First-principles data

At the SevenNet-l3i5 (machine-learned potential) level, VCuO3 (space group Cm, #8) shows a cell volume V (Z = 2) of 160.3 Å³ and a volume per atom of 16.03 Å³.
According to PET-OMAD-S (machine-learned potential), ordered W0.5Mo0.5Ge0.5Si1.5 (space group Amm2, #38) has a cell volume V (12 atoms) of 164.4 Å³.
According to GGA-PBEsol, GaPdY (space group Pnma, #62) has a cell volume V of 228.7 Å³ and a number of formula units Z of 4.
At the SevenNet-l3i5 (machine-learned potential) level, ordered GeS0.375Se0.25Te0.375 (space group C2/m, #12) shows a cell volume V of 754.1 Å³ and a number of atoms in the cell of 32.